PBEsol predicts that Sr2ZnO2I2 (C2/m) (remark: doubtful) has a harmonic mean of the directional hole effective masses of 0.764 m_e.
r²SCAN+D4+SOC gives HgZn2SSe2 (Cm) a harmonic mean of the directional hole effective masses of 0.215 m_e.
r²SCAN+rVV10 gives C16H4Cl4N4 (P-1) (-0.5% isotropic strain within the (001) plane) (remark: doubtful) a harmonic mean of the directional hole effective masses of 1.107 m_e.
BEEF-vdW gives Ti3Ni3PtAs4 (Cm) a harmonic mean of the directional hole effective masses of 1.327 m_e.
PBEsol gives ordered Cd0.125Hg0.375Mg0.5S0.25Se0.75 (Cm) (+1% strain applied along the [010] axis) (remark: doubtful: the gap is so narrow that the bands may be inverted) a harmonic mean of the directional hole effective masses of 0.146 m_e.
r²SCAN+rVV10 gives C10H10O4Te2 (P-1) a harmonic mean of the directional hole effective masses of 1.282 m_e.
PBEsol predicts that CaLaNO (R3m) (remark: doubtful) has a harmonic mean of the directional hole effective masses of 3.031 m_e.
rVV10 predicts that MgSnGe2O6 (R3) has a harmonic mean of the directional hole effective masses of 0.637 m_e, a GH of 41.88 GPa, an isotropic Young's modulus in the Voigt–Reuss–Hill (VRH) scheme of 103.1 GPa, an elastic stiffness constant C11 of 233.7 GPa and an elastic stiffness constant C12 of 77.48 GPa.
r2SCAN gives ordered Zn0.25Cd0.5Hg0.25Se (Pmm2) a harmonic mean of the directional hole effective masses of 0.188 m_e.
AM05 gives KAg3ZrSe2S2 (Cmm2) (+3% biaxial strain in the (001) plane, other dimensions held) a harmonic mean of the directional hole effective masses of 0.963 m_e.
TPSS gives NaAu3HfTe4 (P-43m) (+2.4% isotropic strain within the (001) plane) a harmonic mean of the directional hole effective masses of 0.350 m_e.
optB88-vdW gives LiCdCl3 (C2/m) (remark: doubtful) a harmonic mean of the directional hole effective masses of 1.447 m_e.